Computed values

Q: What does r2SCAN+DMFT at 600 K with no U on the anions give for perovskite MnVO3 (remark: as a metal, which may be false)?
A: The weight of the conductivity under 0.5 eV by DMFT, as a share of the bands' is 35 %, the daylight transmittance of a metal's 10 nm film by DMFT is 70 %, the solar absorptance of a metal's flat surface by DMFT is 77 %, the absorption coefficient at 633 nm by DMFT is 18.6 per μm, the reflectance at 633 nm by DMFT is 20 % and the gap of the paramagnet in DMFT's optics is 0.0 eV.